- Nb2Se9 [P-1]: strained cells' levels (r²SCAN, without spin-orbit coupling) deformation potential E_def of the valence band 0.3 eV
- InTe [#194], temperature: 600, bands: hse06, carriers: holes, doping: 19: strained cells' levels (r²SCAN, without spin-orbit coupling) deformation potential E_def of the valence band 2.5 eV
- ottemannite Sn2S3: strained cells' levels (r²SCAN, without spin-orbit coupling) deformation potential E_def of the valence band 3.6 eV
- InBa2O3Cl [#129], temperature: 600, bands: hse06, carriers: holes, doping: 19: strained cells' levels (r²SCAN, without spin-orbit coupling) deformation potential E_def of the valence band 1.4 eV
- SnS [Ama2], temperature: 600, bands: hse06, carriers: holes, doping: 19: strained cells' levels (r²SCAN, without spin-orbit coupling) deformation potential E_def of the valence band 4.6 eV
- SnSiO3 [#148]: strained cells' levels (r²SCAN, without spin-orbit coupling) deformation potential E_def of the valence band 4.8 eV
- HfZnN2 [#156]: strained cells' levels (r²SCAN, without spin-orbit coupling) deformation potential E_def of the valence band 1.3 eV
- chalcopyrite ZnSiSb2, temperature: 600, bands: hse06, carriers: holes, doping: 19: strained cells' levels (r²SCAN, without spin-orbit coupling) deformation potential E_def of the valence band 2.0 eV
- Cd2HgSe2S [#36]: strained cells' levels (r²SCAN, without spin-orbit coupling) deformation potential E_def of the valence band 2.4 eV